Calculated properties

With PBEsol, we obtain for LiF in Fm-3m a unit cell volume (Z = 4) of 64.14 Å³ and a volume per atom of 8.018 Å³.

With PBEsol, we obtain for hexagonal CaIn2 in P6_3/mmc a unit cell volume of 157.2 Å³ and a number of atoms in the cell of 6.

Calculations on Ba3Ta4O12F2 in R-3m with r2SCAN yield a unit cell volume (hexagonal axes, 63 atoms) of 924.2 Å³.

Calculations on trigonal Cd2ZrN2 in P-3m1 with PBEsol yield a unit cell volume (5 atoms) of 72.30 Å³ and a volume per atom of 14.46 Å³.

With PET-MAD-S 1.6 (machine-learned potential), we obtain for tetragonal ZnAl2Se4 in I-42m a unit cell volume of 336.4 Å³ and a number of formula units Z of 2.

With PBEsol, we obtain for K2AlF5 in P4/mmm a unit cell volume (Z = 1) of 129.0 Å³ and a volume per atom of 16.13 Å³.

Calculations on Ba3HgN2O in P4/mmm with SevenNet-0 (machine-learned potential) yield a unit cell volume of 171.8 Å³ and a number of formula units Z of 1.

With LDA, we obtain for monoclinic Ba2CN2Br2 in C2/m a unit cell volume (Z = 2) of 348.1 Å³.

Calculations on monoclinic Co3CuNi in Cm with EAM (force field) yield a unit cell volume (Z = 2) of 112.2 Å³.

With r2SCAN, we obtain for rhombohedral RuNi2Ag in R-3m a unit cell volume (hexagonal axes, Z = 3) of 155.8 Å³.

Calculations on NbCu2Zn3 in P4/mmm with r2SCAN yield a unit cell volume of 81.37 Å³, a number of atoms in the cell of 6 and a volume per atom of 13.56 Å³.

Calculations on hexagonal Fe3AlGe2 in P6/mmm with PET-OMat-S (machine-learned potential) yield a unit cell volume (6 atoms) of 86.32 Å³.

Calculations on rhombohedral Li2BiNi3O8 in R-3 with r²SCAN+U yield a unit cell volume (hexagonal axes) of 447.7 Å³, a number of atoms in the cell of 42 and a volume per atom of 10.66 Å³.

Calculations on SnGe3 in P-4m2 with PBEsol yield a unit cell volume (4 atoms) of 102.6 Å³ and a volume per atom of 25.66 Å³.

With r2SCAN, we obtain for Ta2WCo5 in Pmmm a unit cell volume of 100.4 Å³ and a number of formula units Z of 1.

With LDA, we obtain for orthorhombic Ba2OCl2 in Ibam a unit cell volume of 533.3 Å³, a number of atoms in the cell of 20 and a volume per atom of 26.67 Å³.

Calculations on KNa3S4 in P-3m1 with r2SCAN yield a unit cell volume (8 atoms) of 194.3 Å³ and a volume per atom of 24.29 Å³.

With r2SCAN, we obtain for Cu2SnSe2S in Cmc21 a unit cell volume of 531.8 Å³, a number of atoms in the cell of 24 and a volume per atom of 22.16 Å³.

With r2SCAN, we obtain for tetragonal LiZn2AlS4 in P-42m a unit cell volume (Z = 1) of 155.4 Å³.

Calculations on In4BAs5 in R3m with r2SCAN yield a unit cell volume (hexagonal axes, Z = 3) of 769.9 Å³.

Calculations on monoclinic Ti4TaAl5 in P2/m with r2SCAN yield a unit cell volume of 161.4 Å³ and a number of formula units Z of 1.

With PET-OMat-S (machine-learned potential), we obtain for monoclinic TaCrCoPt in P2/m a unit cell volume of 55.43 Å³, a number of formula units Z of 1 and a volume per atom of 13.86 Å³.

Calculations on orthorhombic LaY3As4 in Cmmm with PET-OMat-S (machine-learned potential) yield a unit cell volume (16 atoms) of 416.0 Å³.

With PBEsol, we obtain for tetragonal LaTa2Si2 in I4/mmm a unit cell volume (Z = 2) of 194.4 Å³.

Calculations on orthorhombic BaGeO3 with HSE06 yield a unit cell volume (Z = 4) of 344.0 Å³.

With MACE-MPA-0 (machine-learned potential), we obtain for monoclinic AuAlSeS in Cm a unit cell volume of 518.2 Å³ and a number of formula units Z of 6.

Calculations on monoclinic Ti3MoGa2 in P2/m with PBEsol yield a unit cell volume (Z = 1) of 91.43 Å³ and a volume per atom of 15.24 Å³.

Calculations on α-Li3N with r²SCAN+D4 yield a unit cell volume (4 atoms) of 43.16 Å³.

With r2SCAN, we obtain for orthorhombic CrGeO4 in Cmmm a unit cell volume of 113.3 Å³ and a number of formula units Z of 2.

Calculations on CaMnSiS4 in I-4 with r2SCAN yield a unit cell volume of 306.3 Å³ and a number of formula units Z of 2.

Calculations on tetragonal MgZr2Be2 in P4/mbm with r2SCAN yield a unit cell volume (10 atoms) of 169.1 Å³.

With r²SCAN+rVV10, we obtain for orthorhombic Si2O3I2 in Ccc2 a unit cell volume of 752.6 Å³ and a number of atoms in the cell of 28.